Calculated properties

crystal; space group; theory; result
Cu5Ge2Sr; Immm; r2SCAN meta-GGA; "plasma frequency 5.28 eV; rms Fermi velocity 6.87 ×10⁵ m/s; resistivity times mean free path 12.8 ×10⁻¹⁶ Ω m²; lowest plasma frequency 4.74 eV; highest plasma frequency 5.56 eV; resistivity times mean free path along best axis 11.7 ×10⁻¹⁶ Ω m²"
CoGa2Sc5; Pbam; r2SCAN meta-GGA; "plasma frequency 1.45 eV; rms Fermi velocity 1.97 ×10⁵ m/s; resistivity times mean free path 50.4 ×10⁻¹⁶ Ω m²; lowest plasma frequency 1.31 eV; highest plasma frequency 1.64 eV; resistivity times mean free path along best axis 42.0 ×10⁻¹⁶ Ω m²"
Y6Ru5Rh; Immm; r2SCAN meta-GGA; "plasma frequency 5.71 eV; rms Fermi velocity 6.81 ×10⁵ m/s; resistivity times mean free path 10.7 ×10⁻¹⁶ Ω m²; lowest plasma frequency 5.25 eV; highest plasma frequency 6.39 eV; resistivity times mean free path along best axis 8.68 ×10⁻¹⁶ Ω m²"
BaIn2PtZn; P4/nmm; r2SCAN meta-GGA; "plasma frequency 4.19 eV; rms Fermi velocity 5.26 ×10⁵ m/s; resistivity times mean free path 15.8 ×10⁻¹⁶ Ω m²; lowest plasma frequency 2.87 eV; highest plasma frequency 4.71 eV; resistivity times mean free path along best axis 12.3 ×10⁻¹⁶ Ω m²"
AuSbTl; Pna2_1; r2SCAN+rVV10; "plasma frequency 2.09 eV; rms Fermi velocity 5.26 ×10⁵ m/s; resistivity times mean free path 62.5 ×10⁻¹⁶ Ω m²; lowest plasma frequency 1.72 eV; highest plasma frequency 2.56 eV; resistivity times mean free path along best axis 43.9 ×10⁻¹⁶ Ω m²"
Ca3AuGa3; C2/m; r2SCAN meta-GGA; "plasma frequency 3.11 eV; rms Fermi velocity 3.61 ×10⁵ m/s; resistivity times mean free path 19.9 ×10⁻¹⁶ Ω m²; lowest plasma frequency 2.43 eV; highest plasma frequency 3.94 eV; resistivity times mean free path along best axis 13.4 ×10⁻¹⁶ Ω m²"
CrNi14Zn; P4/mmm; r2SCAN meta-GGA; "plasma frequency 4.26 eV; rms Fermi velocity 2.77 ×10⁵ m/s; resistivity times mean free path 9.48 ×10⁻¹⁶ Ω m²; lowest plasma frequency 3.64 eV; highest plasma frequency 4.54 eV; resistivity times mean free path along best axis 8.71 ×10⁻¹⁶ Ω m²"
AgPtSc2; P4/mmm; r2SCAN meta-GGA; "plasma frequency 5.57 eV; rms Fermi velocity 5.80 ×10⁵ m/s; resistivity times mean free path 9.69 ×10⁻¹⁶ Ω m²; lowest plasma frequency 5.44 eV; highest plasma frequency 5.83 eV; resistivity times mean free path along best axis 9.02 ×10⁻¹⁶ Ω m²"
In4Mg2SnZr; I4/mmm; r2SCAN meta-GGA; "plasma frequency 5.51 eV; rms Fermi velocity 7.47 ×10⁵ m/s; resistivity times mean free path 13.1 ×10⁻¹⁶ Ω m²; lowest plasma frequency 5.08 eV; highest plasma frequency 6.29 eV; resistivity times mean free path along best axis 10.3 ×10⁻¹⁶ Ω m²"
As2OSrTi2; P4/mmm; r2SCAN meta-GGA; "plasma frequency 1.13 eV; rms Fermi velocity 1.97 ×10⁵ m/s; resistivity times mean free path 79.4 ×10⁻¹⁶ Ω m²; lowest plasma frequency 0.84 eV; highest plasma frequency 1.26 eV; resistivity times mean free path along best axis 68.2 ×10⁻¹⁶ Ω m²"
MnRu; Pm-3m; r2SCAN meta-GGA; "plasma frequency 6.30 eV; rms Fermi velocity 6.49 ×10⁵ m/s; resistivity times mean free path 8.36 ×10⁻¹⁶ Ω m²; spin polarisation of current 57 %"
Al2LaPtSi; I4mm; r2SCAN meta-GGA; "plasma frequency 3.89 eV; rms Fermi velocity 6.74 ×10⁵ m/s; resistivity times mean free path 22.5 ×10⁻¹⁶ Ω m²; lowest plasma frequency 3.85 eV; highest plasma frequency 3.92 eV; resistivity times mean free path along best axis 21.2 ×10⁻¹⁶ Ω m²"
CoMn6Rh; P4/mmm; r2SCAN meta-GGA; "plasma frequency 3.08 eV; rms Fermi velocity 3.21 ×10⁵ m/s; resistivity times mean free path 18.2 ×10⁻¹⁶ Ω m²; lowest plasma frequency 3.00 eV; highest plasma frequency 3.23 eV; resistivity times mean free path along best axis 17.8 ×10⁻¹⁶ Ω m²"
AuPt5Zn2; Pbam; r2SCAN meta-GGA; "plasma frequency 4.51 eV; rms Fermi velocity 3.84 ×10⁵ m/s; resistivity times mean free path 10.5 ×10⁻¹⁶ Ω m²; lowest plasma frequency 4.09 eV; highest plasma frequency 4.80 eV; resistivity times mean free path along best axis 9.38 ×10⁻¹⁶ Ω m²"
AgAsPd5; P4/mmm; r2SCAN meta-GGA; "plasma frequency 5.14 eV; rms Fermi velocity 6.62 ×10⁵ m/s; resistivity times mean free path 12.9 ×10⁻¹⁶ Ω m²; lowest plasma frequency 5.03 eV; highest plasma frequency 5.37 eV; resistivity times mean free path along best axis 11.2 ×10⁻¹⁶ Ω m²"
Al2CuMo; Cmmm; r2SCAN meta-GGA; "plasma frequency 5.45 eV; rms Fermi velocity 6.72 ×10⁵ m/s; resistivity times mean free path 11.6 ×10⁻¹⁶ Ω m²; lowest plasma frequency 5.24 eV; highest plasma frequency 5.69 eV; resistivity times mean free path along best axis 10.8 ×10⁻¹⁶ Ω m²"